DFT results

Calculations on MoB3 [R-3m] with DFT (r2SCAN) yield an E_hull of 2 meV atom⁻¹, a cohesive energy of 6.39 eV per atom, an electronic density of states at the Fermi level N(E_F) of 0.11 per eV per atom, a bare electronic specific heat coefficient γ of 1.00 mJ/(mol K²) and a theoretical density of 5.83 g/cm³.
Calculations on palladium rhodium antimonide (Pd2RhSb) [F-43m] with DFT (r2SCAN) yield an E_hull of 78 meV atom⁻¹, a cohesive energy of 4.36 eV per atom, an electronic density of states at the Fermi level N(E_F) of 0.57 per eV per atom, a bare electronic specific heat coefficient γ of 5.44 mJ/(mol K²), a theoretical density of 11.46 g/cm³ and a ΔH_f (incl. SOC) of -0.302 eV per atom.
Calculations on C2 In1 P1 Zr4 [P-6m2] with DFT (r2SCAN) yield an E_hull of 51 meV atom⁻¹, a cohesive energy of 6.50 eV per atom, an electronic density of states at the Fermi level N(E_F) of 0.38 per eV per atom, a bare electronic specific heat coefficient γ of 7.20 mJ/(mol K²) and a theoretical density of 6.47 g/cm³.
With r2SCAN+U+rVV10, we obtain for potassium barium cobalt bromide (KBaCo2Br8) [P-1] an E_hull of 90 meV atom⁻¹, an electronic density of states at the Fermi level N(E_F) of 0.015 per eV per atom, a bare electronic specific heat coefficient γ of 0.5 mJ/(mol K²) and a theoretical density of 4.08 g/cm³.